Simulation summary

Formula, Space group, System, measured, Theory, Remark, Result
cesium palladium selenide Cs2Pd3Se5, "R-3m, No. 166", -, -, HSEsol, -, calculated least direct gap 1.72 eV; density 5.55 g/cm³; energy above competing phases 33 meV/atom
AgAsCl6K2, "I4/m, No. 87", -, -, r2SCAN+rVV10, -, volume 25.8 Å³/atom
KNaO3Te, "R3c, No. 161", wavelength: 1064, -, "crystal optics for second-harmonic generation (r2SCAN+rVV10's bands, shifted to HSE06's gap)", -, birefringence at 1064 nm 0.039; shortest phase-matched harmonic 441 nm
B2 RuTi, -, -, -, PBEsol, -, phonon-limited resistivity at 300 K 5.1 μΩ cm
sodium strontium copper fluoride NaSrCu2F7, "C2/c, No. 15", -, -, r2SCAN, -, largest altermagnetic splitting 0.15 eV; mean altermagnetic splitting 0.030 eV; lead of the best altermagnetic order over the best other 2.2 meV per magnetic atom
cesium chromium zirconium oxide Cs2Cr3ZrO12, "R32, No. 155", -, -, r2SCAN, -, volume 17.6 Å³/atom
Ca-Pb compound CaPb3, "Pm-3m, No. 221", -, -, WC, doubtful, density of states within about 0.4 eV of the Fermi level 0.475 states/eV per atom
B3NP2, Imm2, -, -, PBEsol, -, mean electron mass 0.38 m_e
2H-tungsten ditelluride, -, -, -, r2SCAN+D4, -, volume 25.9 Å³/atom
zirconium tin oxide ZrSn2O6, "P4_2/mnm, No. 136", -, -, r2SCAN, -, density 6.33 g/cm³; energy above competing phases 47 meV/atom; cohesive energy 5.70 eV/atom
Pt-Cu-Ag compound Pt2CuAg, "P4/mmm, No. 123", -, -, rSCAN, doubtful: it includes the strain energy of another functional's geometry, energy of formation -0.01 eV/atom
sodium tetrafluoroborate, "I4_1/a, No. 88", -, -, r2SCAN, -, calculated band gap 9.13 eV
scandium copper silicide ScCuSi, "I4/mmm, No. 139", -, -, r2SCAN, -, net moment 0.00 μB/atom
Mn-Co-Al compound Mn3Co4Al, "Im-3m, No. 229", -, -, r2SCAN, -, density 7.79 g/cm³; cohesive energy 4.26 eV/atom; states at Fermi level 0.51 per eV per atom
niobium tin sulfide NbSn3S8, "P-3m1, No. 164", "2D slab, 2-layer", -, PBE+D3(BJ), "doubtful: the cells may differ in a second way, such as a distortion that only some of them made, so their differences needn't come from the stated change", cleavage energy 0.31 J/m2
PtSe2, P63mc, -, PtSe2 (P-3m1): density 9.53 g/cm³, r2SCAN+rVV10, -, density 8.90 g/cm³; energy above competing phases -105 meV/atom; cohesive energy 4.28 eV/atom
lithium strontium arsenide Li4SrAs2, "R-3m, No. 166", -, -, r2SCAN+rVV10, -, energy of formation -1.00 eV/atom
PbPdF6, R-3, -, -, HSE06, -, calculated least direct gap 2.80 eV; density 5.44 g/cm³; energy above competing phases 55 meV/atom
Pb3ScCl9, R-3, -, -, r2SCAN, -, energy of formation -1.67 eV/atom
sodium lithium copper chloride Na3Li4Cu2Cl11, "P-1, No. 2", -, -, r2SCAN, -, calculated least direct gap 1.36 eV
Sc2H2S, P-3m1, -, -, "phonons alone in r2SCAN, at 300 K", -, mean free path of electrons at 300 K in r2SCAN 17.6 nm
cerium cobalt silicide CeCoSi, "P4/nmm, No. 129", -, -, PBE, -, density 6.88 g/cm³; energy above competing phases 7 meV/atom; cohesive energy 5.31 eV/atom; states at Fermi level 1.44 per eV per atom
silver aluminum sulfide, "P3m1, No. 156", uniaxial [0001] strain of +0.75%, -, MACE-MPA-0 (machine-learned potential), -, "energy relative to the unstrained cell 0.428 meV/atom; uniaxial stress, positive in tension 0.971 GPa"
GeSi7, R3m, "+1.6% biaxial strain in the (0001) plane, other dimensions held", -, GFN1-xTB (tight binding), -, hole mass (harmonic mean over directions) 0.308 m_e